- Cs5FeO4 in P21/c: r2SCAN+U+rVV10 unit-cell volume (Z = 4) 1025 Å³
- SrCaGe4O10 in P1: GGA-PBEsol volume of the unit cell 187.5 Å³, number of formula units Z 1
- NaNiC2O6 in R-3, rhombohedral: r2SCAN+U unit cell volume (hexagonal axes) 308.4 Å³, number of formula units Z 3
- TiV2SiC4 in P3m1, trigonal: PET-OMAD-S (machine-learned potential) unit-cell volume (8 atoms) 91.20 Å³